DFT results

At the r2SCAN, quasi-harmonic to first order, at constant pressure, with the electrons' part, if any level, BaLa2O2F4 in I4/mmm shows a heat capacity at constant pressure at 300 K (r2SCAN) of 206.1 J/(mol K).
At the r2SCAN level, BaGe4O9 in P321 shows a constant-volume heat capacity at 50 K of 43 J/(mol K), a constant-volume heat capacity at 100 K of 106 J/(mol K), a constant-volume heat capacity at 200 K of 196 J/(mol K), a constant-volume heat capacity at 298 K of 249 J/(mol K), a constant-volume heat capacity at 600 K of 315 J/(mol K) and a constant-volume heat capacity at 1000 K of 336 J/(mol K).